DFT results

Q: What does r2SCAN give for a film of Mo3Si on Si(110), with Y segregation?
A: The γ_int is 0.82 J m-2.

Q: What does r2SCAN give for Ca5Au3 on Si(110)?
A: The γ_int is 0.38 J m-2.

Task: estimate the r2SCAN result for a film of MgY on GaN(000-1).
Answer: γ_int -1.16 J m-2

Q: What does r2SCAN give for a film of ScPd on N-terminated diamond(100)?
A: The γ_int is 1.19 J m-2.

Q: What does r2SCAN give for a film of Ru2Si on Si(111), with Ag segregation?
A: The γ_int is 0.38 J m-2.

Q: What does r2SCAN give for a film of VAu2 on Ge(110)?
A: The γ_int is 0.79 J m-2.

Q: What does r2SCAN give for a film of TiGa3 on GaN(0001)?
A: The γ_int is 0.56 J m-2.

Task: estimate the r2SCAN result for Ba on AlGaN2(000-1).
Answer: γ_int 0.56 J m-2

Task: estimate the r2SCAN result for a film of TaS2 on ZnO(0001).
Answer: γ_int -0.53 J m-2

Task: estimate the r2SCAN result for a film of TiNi3 on F-terminated diamond(111).
Answer: γ_int -3.40 J m-2

Q: What does r2SCAN give for YAs on InAlAs2(001)?
A: The γ_int is 1.12 J m-2.

Q: What does r2SCAN give for PdSb on AlGaSb2(001)?
A: The γ_int is 0.64 J m-2.

Task: estimate the r2SCAN result for a film of Cr on AlSb(001).
Answer: γ_int 1.52 J m-2

Q: What does r2SCAN give for a film of PdTe on BAs(001)?
A: The γ_int is 0.39 J m-2.

Q: What does r2SCAN give for a film of Ir2P on AlGaN2(000-1)?
A: The γ_int is 1.84 J m-2.

Q: What does r2SCAN give for a film of CoAl on c-BN(110)?
A: The γ_int is 3.71 J m-2.